Formula; Symmetry; Functional; Sliding energy barrier [meV Å⁻²]; Interlayer sliding barrier (at the harder gap if there are two) [meV Å⁻²]
GeV2F12; P2_1, #4; r2SCAN+U+rVV10; 1.40; 1.40